Simulation summary

monoclinic hafnium dioxide, Y–In complex (Y<sub>Hf</sub>–In<sub>Hf</sub>) by PBE0 => binding energy of the complex (isolated defects minus complex) for (In<sub>Hf</sub>-Y<sub>Hf</sub>) (q = -2) formed from In<sub>Hf</sub> (q = -1) + Y<sub>Hf</sub> (q = -1) -0.16 eV